Calculations on Ti4ZnC2S (P-6m2, #187) (cell parameters taken from V4ZnC2S) with DFT-PBEsol yield a phonon contribution to the basal-plane electrical resistivity at room temperature of 28.89 micro-ohm cm, a phonon-induced electrical resistivity in the c direction at room temperature of 79.52 micro-ohm cm, an electron-phonon coupling constant λ of 0.439 and a 300 K electron mean free path of 5.934 nm.
With DFT (r2SCAN), we obtain for RhPdCu6 intermetallic (P4/mmm, #123) a phonon contribution to the basal-plane electrical resistivity at room temperature of 7.469 micro-ohm cm, a phonon-induced electrical resistivity in the c direction at room temperature of 6.853 micro-ohm cm, an electron-phonon coupling constant λ of 0.233 and a 300 K electron mean free path of 15.15 nm.
Calculations on TiMo2Ru intermetallic (I4/mmm, #139) (cell parameters taken from TiTa2Ru) with DFT-PBEsol yield a phonon contribution to the basal-plane electrical resistivity at room temperature of 31.04 micro-ohm cm, a phonon-induced electrical resistivity in the c direction at room temperature of 48.65 micro-ohm cm, an electron-phonon coupling constant λ of 0.507 and a 300 K electron mean free path of 5.627 nm.
Calculations on W4VC5 (P-6m2) with DFT (r2SCAN) yield a phonon contribution to the basal-plane electrical resistivity at room temperature of 27.23 micro-ohm cm, a phonon-induced electrical resistivity in the c direction at room temperature of 128.0 micro-ohm cm, an electron-phonon coupling constant λ of 0.430 and a 300 K electron mean free path of 8.105 nm.
Calculations on Zn2ZrTi (P4mm) with DFT (r2SCAN) yield a phonon contribution to the basal-plane electrical resistivity at room temperature of 45.09 micro-ohm cm, a phonon-induced electrical resistivity in the c direction at room temperature of 92.67 micro-ohm cm, an electron-phonon coupling constant λ of 0.719 and a 300 K electron mean free path of 2.786 nm.
Calculations on TaNb4CN4 (P3m1, #156) with DFT (r2SCAN) yield a phonon contribution to the basal-plane electrical resistivity at room temperature of 17.35 micro-ohm cm, a phonon-induced electrical resistivity in the c direction at room temperature of 93.57 micro-ohm cm, an electron-phonon coupling constant λ of 0.232 and a 300 K electron mean free path of 9.137 nm.
With DFT (r2SCAN), we obtain for TaIr3 intermetallic (P63/mmc, #194) a phonon contribution to the basal-plane electrical resistivity at room temperature of 10.65 micro-ohm cm, a phonon-induced electrical resistivity in the c direction at room temperature of 7.658 micro-ohm cm, an electron-phonon coupling constant λ of 0.219 and a 300 K electron mean free path of 17.16 nm.
Calculations on silver telluride (Ag3Te2) (P-3m1, #164) with DFT (r2SCAN) yield a phonon contribution to the basal-plane electrical resistivity at room temperature of 30.74 micro-ohm cm, a phonon-induced electrical resistivity in the c direction at room temperature of 44.80 micro-ohm cm, an electron-phonon coupling constant λ of 0.379 and a 300 K electron mean free path of 6.773 nm.